DFT results

Cu$_4$Au$_3$Ga$_2$ (C2/m, monoclinic) by r2SCAN meta-GGA => energy above hull 39 meV/atom, cohesive energy 3.58 eV/atom, states at Fermi level 0.26 per eV per atom, unenhanced Sommerfeld coefficient 5.58 mJ/(mol K²), density 12.56 g/cm³, formation energy with spin-orbit coupling -0.088 eV/atom
ZrAlC$_2$ (P4/mmm, tetragonal) by PET-OMAD-S (machine-learned potential) => entropy at 298.15 K 73.64 J/(mol K)
Fe$_{59}$B$_{29}$Sc$_{12}$ metallic glass by r2SCAN meta-GGA (remark: a learned potential made the glass) => vibrational entropy at 300 K 2.80 k_B per atom, zero-point energy 54.1 meV/atom
Sc3Mn3Ge2Si (P-62m) by r2SCAN meta-GGA => energy above hull 0.0 meV/atom, cohesive energy 4.50 eV/atom, states at Fermi level 0.57 per eV per atom, unenhanced Sommerfeld coefficient 12.06 mJ/(mol K²), density 5.17 g/cm³
Zr$_2$GeN$_4$ (Pnma, orthorhombic) by PET-MAD, harmonic, at constant volume, on a structure that the potential relaxed and DFT didn't => harmonic heat capacity at 298 K by a learned potential 126.7 J/(mol K)
D019 Fe$_3$Ge (P6$_3$/mmc, hexagonal) by PBEsol+DMFT => electronic heat capacity coefficient γ 93.80 mJ/(mol K²)
NbPt$_3$S$_8$ (P$\bar{3}$m1, trigonal), under biaxial strain of +2.4% in the (0001) plane by PBEsol+DMFT => electronic heat capacity coefficient γ 8.98 mJ/(mol K²)
HfPdAgIn (F$\bar{4}$3m, cubic) by r2SCAN meta-GGA => energy above hull 49 meV/atom, cohesive energy 4.34 eV/atom, states at Fermi level 0.36 per eV per atom, unenhanced Sommerfeld coefficient 3.40 mJ/(mol K²), density 11.59 g/cm³, formation energy with spin-orbit coupling -0.407 eV/atom